orthorhombic CaO6Ta2 / DFT-r2SCAN / spin-orbit-corrected cohesive energy E_coh: 7.08 eV per atom
monoclinic N6ScW2Y (space group C2/c, No. 15) / DFT-r2SCAN / spin-orbit-corrected cohesive energy E_coh: 6.35 eV per atom